formula & space group & theory & optical absorption per unit volume of a small spherical particle in water between 400 and 700 nm [μm²/μm³] & optical absorption per unit volume of a small spherical particle in water between 700 and 1350 nm [μm²/μm³] \\
\hline
Hf3TiAl8 & R3m & DFT (r2SCAN) & 11 & 3.4 \\
Cd$_4$HgPo$_5$ & R3m, #160 & r²SCAN+rVV10 & 12 & 2.4 \\
Ni2PtSb6 & P-31m & DFT (r2SCAN) & 8.9 & 2.5 \\
Ca3Pt2Ga4 & C2/m & DFT (r2SCAN) & 21 & 6.7 \\
intermetallic V$_3$Mn$_2$Al & P4mm, #99 & DFT (r2SCAN) & 9.6 & 4.6 \\
intermetallic HfAu$_4$Ga & Cmmm, #65 & DFT (r2SCAN) & 12 & 5.2 \\
intermetallic Zr$_2$Pd$_2$Zn$_3$ & C2/m, #12 & DFT (r2SCAN) & 19 & 5.2 \\
intermetallic Sc$_2$FePd & P4/mmm, #123 & DFT (r2SCAN) & 21 & 5.7 \\
NaCdGe (sodium cadmium germanide) & Imm2, #44 & DFT (r2SCAN) & 9.5 & 5.0 \\
LaNi$_2$GaN (lanthanum nickel gallium nitride) & Cmcm, #63 & DFT (r2SCAN) & 23 & 5.6 \\
La$_2$PdAu$_3$Si$_4$ (lanthanum palladium gold silicide) & P$\bar{4}$m2, #115 & DFT (r2SCAN) & 16 & 7.5 \\
Ge$_3$HfPRh$_6$ & P$\bar{6}$m2, #187 & DFT (r2SCAN) & 12 & 4.0 \\